r²SCAN+rVV10 run on Cs₂Li₄SrGe₂₄P₂₄ in P4/m, tetragonal finished: net magnetic moment = 0.00 μB per atom
DFT (r2SCAN) run on HfNb₃C₄ in Cmmm, orthorhombic finished: net magnetic moment = 0.00 μB per atom
r²SCAN-L run on VPt₂S₂Se₄ in P3m1, trigonal, FM ordering finished: net magnetic moment = 0.13 μB per atom
DFT (r2SCAN) run on KPt₆₃ in Fm-3m, cubic (remark: the magnetic order is undecided) finished: net magnetic moment = 0.24 μB per atom
DFT (r2SCAN) run on Fe₂Co₂Pt₃ in Cmmm, orthorhombic finished: net magnetic moment = 1.63 μB per atom
DFT (r2SCAN) run on MnZn2 in P6/mmm finished: net magnetic moment = 0.00 μB per atom
r²SCAN0 run on Na₂BeCl₄ (sodium tetrachloroberyllate) in Pnma, orthorhombic finished: net magnetic moment = 0.00 μB per atom
DFT (r2SCAN) run on Ti₂TaSn in Cmcm, orthorhombic finished: net magnetic moment = 0.00 μB per atom
DFT (r2SCAN) run on Ti₄VIn₃ in P4/mmm, tetragonal finished: net magnetic moment = 0.03 μB per atom
r²SCAN+rVV10 run on Ba₂RhInN in P4/mmm, tetragonal finished: net magnetic moment = 0.00 μB per atom
r²SCAN+U run on Cu₆CoO₈ in Fm-3m, cubic finished: net magnetic moment = 0.07 μB per atom
DFT (r2SCAN) run on CuIr2O5 in P21 finished: net magnetic moment = 0.12 μB per atom